According to r2SCAN, CuRh₄Mg₃ (space group Pmmm) (remark: metallic, and in good metals electrons carry most of the heat) has a Pugh ratio (K/G) of 2.14, a vl of 5.38 km s⁻¹, a shear wave velocity of 2.89 km s⁻¹, a Debye velocity of 3.22 km s⁻¹, a Debye characteristic temperature of 397 K and a minimum lattice thermal conductivity of 1.1 W/(m·K).
At the HSE06+SOC level, mobile holes (h⁺) in Bi₂CdSr (space group I4/mmm) shows a thermoelectric power at 600 K and a carrier density of 1e+18 cm⁻³ of -91 uV/K, a thermoelectric power at 600 K and a carrier density of 1e+19 cm⁻³ of -90 uV/K, a thermoelectric power at 600 K and a carrier density of 1e+20 cm⁻³ of -76 uV/K and a thermoelectric power at 600 K and a carrier density of 1e+21 cm⁻³ of 53 uV/K.
According to r2SCAN, a (101̄0) surface slab of Ti₂WO₆ (ca. 13 Å thick, in the ordered crystal's own setting, outermost Ti sites occupied by Mo) has a magnetic moment per atom of 0.14 Bohr magnetons per atom.
At the r2SCAN level, AuVHf₂ (space group Imm2) (remark: the magnetic order is undecided) shows a largest site-resolved magnetic moment of 1.55 μB, a μ0M of 0.08 T and a magnitude of the spin polarisation of the Fermi-level density of states of 3 %.
At the PBEsol level, Zr₅CSb₃ (0001) (space group P6₃/mcm) shows an E_vac − EF of 3.35 eV.
At the r2SCAN+rVV10 level, amorphous C90H10 at 2.588 g/cm³ (remark: a learned potential made the glass; this method failed its lab check; its conductivities tend to be low) shows a κAF(100 K) of 0.437 W/(m·K), a κAF(150 K) of 0.821 W/(m·K), a κAF(200 K) of 1.21 W/(m·K), a κAF(250 K) of 1.57 W/(m·K), a κAF(400 K) of 2.36 W/(m·K) and a κAF(500 K) of 2.68 W/(m·K).
At the r2SCAN+rVV10 with HSE06 band edges level, V_Cd in zinc-blende CdTe (space group F4̄3m) (under the most favorable growth conditions for the defect) shows a defect formation energy ΔHD,q (q = +2, EF = EV) of 1.71 eV, a defect formation energy ΔHD,q (q = -1, EF = EV) of 2.05 eV and a defect formation energy ΔHD,q (q = -2, EF = EV) of 2.68 eV.
According to r2SCAN, Ca₂Mg(PO₄)₂·2H₂O (space group P1̄) (for T = 600 K) has a cutoff frequency for 50% of the phonon heat transport in 100 nm grains of 93 1/cm and a cutoff frequency for 90% of the phonon heat transport in 100 nm grains of 302 1/cm.
According to r2SCAN, IrNi₂Hf₂ (space group P4/mbm) has an unscreened plasma frequency of 3.75 eV, an rms Fermi velocity ⟨v_F²⟩^(1/2) of 3.10 ×10⁵ m/s, an interconnect figure of merit ρλ of 11.8 ×10⁻¹⁶ Ω m², a minimum plasma frequency of 3.52 eV, a largest principal plasma frequency of 4.18 eV and a ρλ product along the best axis of 10.9 ×10⁻¹⁶ Ω m².
According to PET-OMat-S (machine-learned potential), FeLaSi₃ (space group I4mm) has a lowest Γ-point phonon frequency excluding acoustic modes (imaginary reported as negative) of 139.5 1/cm.
At the r2SCAN level, BiKSTe (space group R3m) shows a V/N of 32.0 Å³ per atom.
According to PET-OMAD-S (machine-learned potential), CdMgO₂ (space group R3̄m) has a shear modulus (VRH average) of 71.17 GPa, an E_VRH of 183.3 GPa, a second-order elastic constant C11 of 248.2 GPa, a second-order elastic constant C12 of 87.16 GPa, a second-order elastic constant C13 of 89.30 GPa and a second-order elastic constant C33 of 271.2 GPa.
At the r2SCAN level, Rh₄Mg₃Lu (space group R3̄m) shows a CIE 1976 lightness of 77, a color coordinate a* of -1, a CIELAB b* of 2 and a CIELAB chroma C* of 2.
According to r2SCAN, Pd₆Sb₂As (space group P6̄2m) has an EFG Vzz (Sb) of 16.3 ×10²¹ V/m², an asymmetry parameter of the electric field gradient at Sb of 0.00, a magnitude of the Sb quadrupole coupling constant of 214 MHz, a highest Sb NQR frequency of 64.3 MHz, an EFG Vzz (As) of 3.76 ×10²¹ V/m² and an asymmetry parameter of the electric field gradient at As of 0.00.
At the dielectric-dependent PBE0 level, amorphous NbTbO₄ on a GaN substrate (remark: a learned potential made the glass; 4f levels left out) shows a theoretical band gap of the dielectric of 5.404 eV.
According to r2SCAN, La₃TeO₉B (space group P6₃) has a Kurtz–Perry effective second-harmonic generation coefficient dKP of 0.32 pm/V, a maximum SHG coefficient d for parallel pump and harmonic polarizations of 0.37 pm/V and a Miller's rule coefficient Δ of 0.015 pm/V.
At the GAM level, MnAlSn (space group P4/nmm) (spins parallel) shows a largest local magnetic moment (spin contribution) of 3.242 μB.
According to r2SCAN, V_Y⁰ in PbFCl-type YSF (yttrium-rich environment) has a formation energy of the unrelaxed defect of 11.34 eV and a ΔM_tot of 1 μB.
According to r2SCAN+rVV10, a stack of two Fe₃S₄ monolayers has a shear stiffness Ks of 10.0 GPa/nm and a spacing between the closest atomic planes of the two layers of 3.119 Å.
According to r2SCAN, the (100) surface of CsVWO6 (space group Ima2) has a surface formation energy of 0.60 J m-2.
At the r2SCAN level, Y2ZrInN (space group P4/mmm) shows an unscreened plasma energy of the conduction electrons of 3.20 eV, a lowest volume plasmon energy Ep of 8.60 eV, a fraction of incident sunlight absorbed by an opaque specimen of 50 %, a daylight transmittance of a 10 nm film of 21 %, a hyperbolic spectral bandwidth Δ(ħω) of 0.00 eV and an average interband ε₂ between 800 and 2500 nm of 15.
According to r2SCAN with HSE06 band edges, Li_Ca in HfCa₂O₄ (space group Pbam) has a transition level ε(0/−1) measured from the VBM of 0.97 eV and a transition level ε(0/−1) measured down from the CBM of 4.50 eV.
At the r2SCAN, harmonic level, In₂Ag₃Ca (space group C2/m) shows a lowest zone-center optical phonon frequency from r2SCAN (imaginary modes shown as negative) of 23 1/cm, a maximum Γ-point phonon frequency ω_max (r²SCAN, no non-analytic term correction) of 174 1/cm, a min. cell-doubling phonon freq. (r2SCAN, imaginary as negative) of 8 1/cm, a largest imaginary phonon frequency (r2SCAN, given as negative, 0 if none) of 0 1/cm, a r²SCAN maximum phonon frequency ω_max of 175 1/cm and an average phonon frequency ⟨ω⟩ calculated with r2SCAN of 101 1/cm.
According to r2SCAN+rVV10, Zr₃SeCl₇ (space group P3m1) has a convex hull distance ΔE_hull of 3 meV/atom, a cohesive energy Ec of 4.75 eV/atom and a mass density of 3.56 g/cc.
At the HSE06 level, InSiO3 (space group P-31m) (-1% uniaxial strain along [1-100]) shows an avg. transverse strain εT of 0.310 %.
According to r2SCAN+U, Ca2GaMoO6 (space group P21/c) has an EFG Vzz (Ca) of -2.39 ×10²¹ V/m², an asymmetry parameter of the electric field gradient at Ca of 0.17, a magnitude of the Ca quadrupole coupling constant of 2.35 MHz, a highest Ca NQR frequency of 0.503 MHz, an EFG Vzz (Ga) of 5.22 ×10²¹ V/m² and an asymmetry parameter of the electric field gradient at Ga of 0.10.
At the r2SCAN+U level, Fe₃V₂WP₆O₂₄ (space group R3) shows a valence band edge splitting ΔEv between spin channels of 0.35 eV and an energy of the other spin channel's band edge above the conduction band minimum of 0.19 eV.
According to DD-RSH-CAM, Mg_Y in xenotime YPO₄ (remark: further charges may be stable) has a transition level ε(0/−1) measured from the VBM of 2.08 eV and a transition level ε(0/−1) measured down from the CBM of 7.96 eV.
At the PET-MAD-S 1.6 (machine-learned potential) level, Sr6AsP2At3 (space group C2/c) shows a vt (polycrystal) of 1.735 km s⁻¹ and an elastic Debye temperature θD of 172.1 K.
According to r2SCAN, UPt2Ge2 (space group P4/nmm) has a Fermi-level DOS including spin-orbit effects of 0.48 per eV per atom.
At the r2SCAN level, PtNi₂Ta₂ (space group P4/mbm) shows an electron occupation of the 5d subshell per tantalum atom of 4.0, an occupied Ta 5d band centre relative to EF of -3.18 eV, an electron occupation of the 3d subshell per nickel atom of 8.7, an occupied Ni 3d band centre relative to EF of -2.86 eV, an electron occupation of the 5d subshell per platinum atom of 8.8 and an occupied Pt 5d band centre relative to EF of -4.20 eV.
According to r2SCAN, edgarbaileyite (Hg₆Si₂O₇) has a compression modulus of 68 GPa.